r2SCAN predicts that La4S3I (P63/mmc) has an elongation of the equilibrium shape of 1, a flatness of the equilibrium shape of 1.74, a share of the equilibrium shape on its main form of face of 50 %, a mean surface energy of the equilibrium shape of 0.63 J/m², a formation energy of a 5 nm particle of -1.985 eV per atom and a sphericity of the equilibrium shape of 0.87.
rev-vdW-DF2 gives orthorhombic Ca2Cu (Pnma) an elongation of the equilibrium shape of 1.18, a flatness of the equilibrium shape of 1.19, a share of the equilibrium shape on its main form of face of 28 %, a mean surface energy of the equilibrium shape of 0.61 J/m², a formation energy of a 5 nm particle of 0.010 eV per atom and a sphericity of the equilibrium shape of 0.92.